Compound, Symmetry, Theory, Result
monoclinic Sc2Zr, C2/m, r²SCAN+rVV10, cell volume V 288.2 Å³; number of atoms in the cell 12
InSnBr3, Cmcm, r²SCAN+rVV10, cell volume 653.4 Å³; number of formula units Z 4; volume per atom 32.67 Å³
Sr2ZrSnO6, P4mm, PBE, conventional cell volume (10 atoms) 142.0 Å³; volume per atom 14.20 Å³
BiSbO2Se, Cmmm, MS1, unit cell volume 357.2 Å³; number of atoms in the cell 20
tetragonal NbRhTi2, P4/mmm, r2SCAN, volume of the conventional unit cell 63.80 Å³; number of formula units Z 1; volume per atom 15.95 Å³
cubic CuH3K, Pm-3m, r2SCAN, cell volume V 50.32 Å³; number of atoms in the cell 5
rhombohedral GaLa2Se, R-3m, PBEsol, "volume of the conventional unit cell (hexagonal axes, Z = 3) 343.8 Å³"
orthorhombic Hf2NNi, Cmcm, r2SCAN, unit cell volume (Z = 4) 223.0 Å³; volume per atom 13.94 Å³
monoclinic F11MnNaZr2, C2/m, PBE+U, unit-cell volume (30 atoms) 458.7 Å³
LiCaIrH6, F-43m, MACE-MPA-0 (machine-learned potential), cell volume V (Z = 4) 349.1 Å³
Ba2AgP, R3m, LDA, "volume of the unit cell (hexagonal axes, Z = 3) 416.8 Å³"
trigonal PbSnTe4Zn2, P3m1, HSE06, unit cell volume 291.3 Å³; number of atoms in the cell 8; volume per atom 36.42 Å³
Nb2Zn, I4/mmm, PBEsol, unit-cell volume (6 atoms) 98.13 Å³
orthorhombic B6PrW2, Immm, PBE, volume of the conventional unit cell 193.7 Å³; number of atoms in the cell 18
C18H10F2N2Te4, P-1, rVV10, volume of the unit cell (36 atoms) 449.3 Å³; volume per atom 12.48 Å³
Y4PbPTe2, Imma, PET-OMAD-S (machine-learned potential), unit cell volume (32 atoms) 867.4 Å³; volume per atom 27.11 Å³